Computed values

crystal; space group; method; result
ScBi4SbTe9; Cm; SevenNet-l3i5+D3(BJ) (machine-learned potential); unit-cell volume (30 atoms) 975.4 Å³
RbAuI3; C2/m; optB88-vdW; "unit cell volume 810.6 Å³; number of formula units Z 4"